Calculated properties

When Tl<sub>4</sub>TeCl<sub>2</sub> (space group I-42d, tetragonal) is calculated with r2SCAN+rVV10, the m<sub>e</sub>* is 0.34 m₀.